With hybrid DFT (HSE06), we obtain for CuP₂O₆ (cupric metaphosphate) (C2/c) an electronic contribution to the dielectric constant of 2.70, an index of refraction (n) of 1.64, an optical anisotropy Δn of 0.069, a sub-bandgap reflectance of 0.059 and an electronic dipole polarizability of 9.27 Å³ per formula unit.

Calculations on Cu₅Zn (Amm2) with DFT (r2SCAN) yield an interband imaginary permittivity ε″ at 3 eV of 6.5 and an interband imaginary permittivity ε″ at 5 eV of 6.7.

Calculations on CrCl₂ (chromium dichloride) (Pnnm) with r²SCAN+U yield a specific heat capacity at constant volume cV (T = 298 K) of 0.564 J g⁻¹ K⁻¹.

With hybrid DFT (HSE06), we obtain for CaSeO₄ (calcium selenate) (Cmcm) a calculated smallest valence-to-conduction band separation at the same k-point of 6.36 eV and a bandgap calculated with spin–orbit coupling (SOC) of 5.93 eV.